Computed values

r²SCAN+U run on RbCr2F6 (space group Imma) finished: density = 3.61 g/cm³
DFT (r2SCAN) run on Ti2TaMo2S2 (space group I4/mmm) finished: density = 7.59 g/cm³, energy above competing phases = 132 meV/atom, cohesive energy = 5.82 eV/atom, states at Fermi level = 0.65 per eV per atom
r²SCAN+U run on Cs2V2HF5 (space group Amm2) finished: density = 4.65 g/cm³, energy above competing phases = 9 meV/atom
DFT (r2SCAN) run on Ag2CoF6 (space group Pc) finished: density = 5.01 g/cm³, energy above competing phases = 32 meV/atom, cohesive energy = 3.41 eV/atom